ZnSiO3 (R3c) / r2SCAN, harmonic, at constant volume / lattice specific heat at 298 K in the harmonic approximation (r2SCAN): 84.5 J/(mol K) [expt.: ZnSiO3 (phase not stated): heat capacity 84.8 J/(mol K) (298 K)]
ScRhIn5 (P4/mmm), -0.5% strain applied along the [100] axis / PBEsol+DMFT / Sommerfeld coefficient γ: 5.558 mJ/(mol K²)
ordered Sr0.75Ca0.25Se (Pm-3m) / PBEsol / ε∞ (isotropic average): 5.524 / mean linear expansion coefficient α at 300 K: 14.94 ppm/°C / thermodynamic Grüneisen parameter γth at 300 K: 1.505 / constant-pressure heat capacity at 300 K: 49.32 J/(mol K) / standard entropy at 298.15 K: 79.10 J/(mol K) / direction-averaged n(0): 2.350
CuTiSn2S5 (Cmc2_1) / r2SCAN+rVV10 / energy above hull (E_hull): 79 meV atom⁻¹ / cohesive energy: 4.25 eV atom⁻¹ / total density of states (TDOS) at EF: 0.15 per eV per atom / γ_bare: 3.24 mJ/(mol K²) / density ρ: 4.65 g cm⁻³ / formation energy per atom including spin-orbit coupling: -0.757 eV atom⁻¹
Ba2CuNi3P8 (P-4m2), -2.4% strain applied along the [110] axis / PBEsol+DMFT / Sommerfeld coefficient γ: 15.04 mJ/(mol K²)
Zr2NbCo6Sn3 (Immm) / PBEsol+DMFT / Sommerfeld coefficient γ: 83.29 mJ/(mol K²)
Zr2Co2Ga (C2/c) / r²SCAN / energy above hull (E_hull): 54 meV atom⁻¹ / cohesive energy: 5.13 eV atom⁻¹ / total density of states (TDOS) at EF: 0.55 per eV per atom / γ_bare: 6.45 mJ/(mol K²) / density ρ: 7.70 g cm⁻³
Sr5C4S (Cm) / r2SCAN+rVV10 / energy above hull (E_hull): 73 meV atom⁻¹ / cohesive energy: 4.92 eV atom⁻¹ / total density of states (TDOS) at EF: 0.28 per eV per atom / γ_bare: 6.5 mJ/(mol K²) / density ρ: 3.11 g cm⁻³
La4CBiTe (Cmcm) / r2SCAN+rVV10 / energy above hull (E_hull): 104 meV atom⁻¹ / cohesive energy: 5.16 eV atom⁻¹ / total density of states (TDOS) at EF: 0.59 per eV per atom / γ_bare: 9.73 mJ/(mol K²) / density ρ: 7.05 g cm⁻³ / formation energy per atom including spin-orbit coupling: -0.910 eV atom⁻¹
Rb2Pd2US4 (C2/m) / r²SCAN / energy above hull (E_hull): 40 meV atom⁻¹ / cohesive energy: 4.23 eV atom⁻¹ / total density of states (TDOS) at EF: 0.22 per eV per atom / γ_bare: 4.68 mJ/(mol K²) / density ρ: 5.73 g cm⁻³ / formation energy per atom including spin-orbit coupling: -1.241 eV atom⁻¹
Ni5Co2Sn (I4/mmm) / PBEsol+DMFT / Sommerfeld coefficient γ: 140.00 mJ/(mol K²)
La8Ir3Au3N (R-3m) / r²SCAN / energy above hull (E_hull): 81 meV atom⁻¹ / cohesive energy: 5.39 eV atom⁻¹ / total density of states (TDOS) at EF: 0.53 per eV per atom / γ_bare: 18.8 mJ/(mol K²) / density ρ: 8.80 g cm⁻³ / formation energy per atom including spin-orbit coupling: -0.850 eV atom⁻¹
La4ON3 (Cmmm) / r²SCAN / energy above hull (E_hull): 0.0 meV atom⁻¹ / cohesive energy: 6.09 eV atom⁻¹ / total density of states (TDOS) at EF: 0.20 per eV per atom / γ_bare: 3.68 mJ/(mol K²) / density ρ: 7.00 g cm⁻³
BaAg2S2 (P-3m1) / PBEsol / lowest optical phonon frequency at Γ (imaginary shown as negative): 54.25 cm-1 / mean linear expansion coefficient α at 300 K: 19.97 ppm/°C / linear thermal expansion coefficient perpendicular to the c axis at 300 K: 22.02 ppm/°C / linear thermal expansivity along c at 300 K: 15.88 ppm/°C / thermodynamic Grüneisen parameter γth at 300 K: 2.142 / constant-pressure heat capacity at 300 K: 124.10 J/(mol K)
YMg5 (P-62m) / r²SCAN / energy above hull (E_hull): 49 meV atom⁻¹ / cohesive energy: 2.13 eV atom⁻¹ / total density of states (TDOS) at EF: 0.50 per eV per atom / γ_bare: 7.08 mJ/(mol K²) / density ρ: 2.38 g cm⁻³
Y2In2Al (P4/mbm) / r²SCAN / energy above hull (E_hull): 78 meV atom⁻¹ / cohesive energy: 3.86 eV atom⁻¹ / total density of states (TDOS) at EF: 0.44 per eV per atom / γ_bare: 5.15 mJ/(mol K²) / density ρ: 5.70 g cm⁻³
LaSc5Ru6 (Immm) / r²SCAN / energy above hull (E_hull): 38 meV atom⁻¹ / cohesive energy: 5.63 eV atom⁻¹ / total density of states (TDOS) at EF: 0.50 per eV per atom / γ_bare: 14.2 mJ/(mol K²) / density ρ: 7.88 g cm⁻³
FeInF6 (P-31c) / r2SCAN+U / vibrational entropy S_vib at T = 50 K: 15.2 J/(mol K) / vibrational entropy S_vib at T = 100 K: 53.6 J/(mol K) / vibrational entropy S_vib at T = 200 K: 131.2 J/(mol K) / vibrational entropy S_vib at T = 298 K: 192.8 J/(mol K) / vibrational entropy S_vib at T = 600 K: 319.2 J/(mol K) / vibrational entropy S_vib at T = 1000 K: 418.4 J/(mol K)
V2Mn3Si (Cmmm) / r²SCAN / energy above hull (E_hull): 38 meV atom⁻¹ / cohesive energy: 4.27 eV atom⁻¹ / total density of states (TDOS) at EF: 0.33 per eV per atom / γ_bare: 4.68 mJ/(mol K²) / density ρ: 6.15 g cm⁻³
MgSiAsP (I212121) / r²SCAN / mean linear expansion coefficient α at 300 K: 3.782 ppm/°C / thermodynamic Grüneisen parameter γth at 300 K: 0.506 / constant-pressure heat capacity at 300 K: 85.84 J/(mol K) / standard entropy at 298.15 K: 99.88 J/(mol K)
In (Cmcm) / r²SCAN / cohesive energy: 2.39 eV atom⁻¹ / total density of states (TDOS) at EF: 0.44 per eV per atom / γ_bare: 1.04 mJ/(mol K²) / density ρ: 7.15 g cm⁻³ [expt.: In (body-centered tetragonal, I4/mmm): Sommerfeld coefficient 1.69 mJ/(mol K²); In (face-centred tetragonal, I4/mmm): density 7.3 g/cm³ (293 K); In (tetragonal, I4/mmm): cohesive energy 2.49 eV per atom]
YAlGe2 (I4/mmm) / r²SCAN / energy above hull (E_hull): 71 meV atom⁻¹ / cohesive energy: 4.36 eV atom⁻¹ / total density of states (TDOS) at EF: 0.24 per eV per atom / γ_bare: 2.20 mJ/(mol K²) / density ρ: 5.36 g cm⁻³
NiAgZn5 (P4/mmm) / PBEsol+DMFT / Sommerfeld coefficient γ: 5.936 mJ/(mol K²)
Y3RhGa3Si2 (P-62m) / PBEsol+DMFT / Sommerfeld coefficient γ: 5.130 mJ/(mol K²)